[DFT-r2SCAN] V6C3N (No. 146): reflectance (450 nm) = 56 %, reflectance (550 nm) = 58 %, reflectance (633 nm) = 58 %, reflectance (650 nm) = 58 %
[DFT-r2SCAN] Ca3Au2Si4 (No. 12): reflectance (450 nm) = 40 %, reflectance (550 nm) = 42 %, reflectance (633 nm) = 42 %, reflectance (650 nm) = 41 %
[r2SCAN+rVV10] TlCuZrTe2S (No. 63): reflectance (450 nm) = 39 %, reflectance (550 nm) = 41 %, reflectance (633 nm) = 42 %, reflectance (650 nm) = 42 %
[DFT-r2SCAN] ScZr2Ir3 (No. 164): reflectance (450 nm) = 36 %, reflectance (550 nm) = 34 %, reflectance (633 nm) = 46 %, reflectance (650 nm) = 49 %